Computed values

cadmium monosulfide (CdS) in I4/m, no. 87 / r2SCAN+rVV10 / E above hull: 136 meV/atom / E_coh: 2.85 eV per atom / ρ: 4.02 g/cm3; vs measured: CdS (P63mc): cohesive energy = 2.79 eV per atom (heats of formation); CdS (phase not stated): density = 4.82 g/cm³ (single crystal, hexagonal, class 6mm)
BaCd₂As₂S₆ in Cmce, no. 64 / r2SCAN+rVV10 / E above hull: 0.0 meV/atom / E_coh: 3.56 eV per atom / ρ: 4.38 g/cm3
Cs₂Rb₂HgSb₂ in R3̄m, no. 166 / r2SCAN+rVV10 / E above hull: 1 meV/atom / E_coh: 1.93 eV per atom / ρ: 4.15 g/cm3 / formation energy with SOC: -0.580 eV per atom
NiTeSe₂ in P2₁, no. 4 / r2SCAN+rVV10 / E above hull: 113 meV/atom / E_coh: 3.35 eV per atom / ρ: 6.15 g/cm3 / formation energy with SOC: -0.142 eV per atom
lithium lanthanum polyphosphate (LiLaP₄O₁₂) in C2/c, no. 15 / r2SCAN meta-GGA / E above hull: 0.0 meV/atom / E_coh: 5.63 eV per atom / ρ: 3.26 g/cm3
GdDyBr₆ in C2, no. 5 / r2SCAN+rVV10 (remark: 4f levels left out) / E above hull: 16 meV/atom / ρ: 4.77 g/cm3 / net magnetic moment excluding Dy 4f moments: 7 μB per formula unit
Cu₂MgTiS₄ in I4̄2m, no. 121 / r2SCAN meta-GGA / E above hull: 45 meV/atom / E_coh: 4.32 eV per atom / ρ: 3.47 g/cm3
NaTlSrI₄ in Imma, no. 74 / r2SCAN+rVV10 / E above hull: 53 meV/atom / E_coh: 3.02 eV per atom / ρ: 4.70 g/cm3 / formation energy with SOC: -1.377 eV per atom
Rb₂CeBr₄Cl₂ in C2/m, no. 12 / r2SCAN+rVV10 / E above hull: 4 meV/atom / E_coh: 3.69 eV per atom / ρ: 3.89 g/cm3
pyrochlore Sm₂Tc₂O₇ / r2SCAN meta-GGA (remark: 4f levels left out) / E above hull: 0.0 meV/atom / ρ: 7.28 g/cm3 / net moment of the non-4f electrons: 0.00 μB per formula unit
ZnIn₂TeS₃ in P1, no. 1 / r2SCAN+rVV10 / E above hull: 46 meV/atom / E_coh: 3.38 eV per atom / ρ: 4.70 g/cm3 / formation energy with SOC: -0.703 eV per atom
BaGeN₂ in I4̄2d, no. 122 / r2SCAN meta-GGA / E above hull: 60 meV/atom / E_coh: 4.50 eV per atom / ρ: 6.26 g/cm3
Na₃BiCd₂O₆ in C2/m, no. 12 / r2SCAN meta-GGA / E above hull: 0.0 meV/atom / E_coh: 3.53 eV per atom / ρ: 6.36 g/cm3 / formation energy with SOC: -1.432 eV per atom
K₂Pt₃US₆ in Fmmm, no. 69 / r2SCAN meta-GGA / E above hull: 6 meV/atom / E_coh: 4.64 eV per atom / ρ: 6.21 g/cm3 / formation energy with SOC: -1.137 eV per atom
K₂MgMnF₆ in P4/mmm, no. 123 / r2SCAN+U / E above hull: 6 meV/atom / ρ: 3.30 g/cm3
FrSO₃F in P2₁/c, no. 14 / r2SCAN meta-GGA / E above hull: 0.0 meV/atom / ρ: 4.50 g/cm3 / formation energy with SOC: -1.963 eV per atom
BaYON in Pca21 / r2SCAN meta-GGA / E above hull: 137 meV/atom / E_coh: 5.67 eV per atom / ρ: 5.07 g/cm3
Sr3CrSbO7 in I4mm / r2SCAN+U / E above hull: 22 meV/atom / ρ: 5.65 g/cm3 / formation energy with SOC: -2.665 eV per atom
strontium tellurite (SrTeO₃) in C2, no. 5 / r2SCAN meta-GGA / E above hull: 0.0 meV/atom / E_coh: 4.62 eV per atom / ρ: 4.84 g/cm3 / formation energy with SOC: -2.094 eV per atom; vs measured: SrTeO3 (phase not stated): density = 4.82 g/cm³
Cs₂CrCl₂F₄ in I4/mmm, no. 139 / r2SCAN+U+rVV10 / E above hull: 51 meV/atom / ρ: 3.93 g/cm3
strontium yttrium tantalate (Sr₂YTaO₆) in I4/m, no. 87 / r2SCAN meta-GGA / E above hull: 16 meV/atom / E_coh: 6.73 eV per atom / ρ: 6.36 g/cm3 / formation energy with SOC: -3.453 eV per atom
Cu2Al2TeS3 in C2 / r2SCAN meta-GGA / E above hull: 46 meV/atom / E_coh: 4.05 eV per atom / ρ: 4.13 g/cm3 / formation energy with SOC: -0.786 eV per atom
KHgPdCl₆ in C2, no. 5 / r2SCAN+rVV10 / E above hull: 73 meV/atom / E_coh: 2.61 eV per atom / ρ: 3.71 g/cm3 / formation energy with SOC: -1.057 eV per atom
CsKLiBr₃ in Cmcm, no. 63 / r2SCAN+rVV10 / E above hull: 28 meV/atom / E_coh: 3.19 eV per atom / ρ: 3.31 g/cm3
ZnMnF₄ in P2₁/c, no. 14 / r2SCAN+U / E above hull: 3 meV/atom / ρ: 4.41 g/cm3
Ce₂RhSi₃ in P6/mmm, no. 191 / r2SCAN meta-GGA / E above hull: 0.0 meV/atom / E_coh: 5.52 eV per atom / ρ: 6.31 g/cm3
ZnNiCr4O8 in Cm / r2SCAN+U / E above hull: 12 meV/atom / ρ: 5.28 g/cm3
Na₂CePuBr₈ in P2/m, no. 10 / r2SCAN+U / E above hull: 29 meV/atom / ρ: 4.26 g/cm3
PbSeBr6 in R-3 / r2SCAN+rVV10 / E above hull: 70 meV/atom / E_coh: 2.26 eV per atom / ρ: 5.11 g/cm3 / formation energy with SOC: -0.388 eV per atom
ZnNiFeO(PO₄)₂ in Pnma, no. 62 / r2SCAN+U / E above hull: 91 meV/atom / ρ: 4.11 g/cm3
MnGe(BO₃)₂ in R3̄, no. 148 / r2SCAN+U / E above hull: 0.0 meV/atom / ρ: 4.42 g/cm3
V(C4O4)(OH)·3H2O in P-1 / r2SCAN+U+rVV10 / E above hull: 134 meV/atom / ρ: 2.06 g/cm3